Simulation summary

compound  symmetry  theory  result
Ru2CoAl3  P4/mmm  HSE06  cell volume 75.27 Å³; number of atoms in the cell 6; volume per atom 12.54 Å³
SrSnHgO2I2  Cm  MACE-MPA-0 (machine-learned potential)  cell volume V 378.6 Å³; number of formula units Z 2
Ba2AuPaTe5  Cmc21  r2SCAN+rVV10  volume of the conventional unit cell 1246 Å³; number of atoms in the cell 36
Cs2HfSeS2  Cmcm  r²SCAN  volume of the conventional unit cell (24 atoms) 831.4 Å³; volume per atom 34.64 Å³
NbMoN  Pmn21  HISS  unit cell volume 74.47 Å³; number of atoms in the cell 6
Cu2InGaS4  I-4  r²SCAN  conventional cell volume 317.9 Å³; number of formula units Z 2
2H-GaSb  -  PBEsol  unit cell volume (4 atoms) 114.0 Å³
C4F4S3  P-1  rVV10  volume of the conventional unit cell (Z = 2) 344.1 Å³
zinc-blende HgTe  -  LDA  volume of the unit cell (8 atoms) 271.6 Å³
BaSrBi2O6  Cm  HSE06  volume of the conventional unit cell 319.8 Å³; number of atoms in the cell 20
ReTc3  P63/mmc  r²SCAN  cell volume (Z = 2) 114.6 Å³
AgInSnS4  I-4  r²SCAN  conventional cell volume 357.5 Å³; number of formula units Z 2; volume per atom 25.54 Å³
Ba2Sr2NiO5  R-3m  r2SCAN+U  cell volume V (hexagonal axes, Z = 3) 499.2 Å³
TaCoZn  Cmcm  r²SCAN  cell volume 164.2 Å³; number of atoms in the cell 12
KSr4Ti2Ta6Ru16Sn8  I4mm  r2SCAN+rVV10  unit-cell volume (74 atoms) 1492 Å³
InHfZr4N4  Cm  PET-OMAD-S (machine-learned potential)  cell volume 286.5 Å³; number of formula units Z 2; volume per atom 14.32 Å³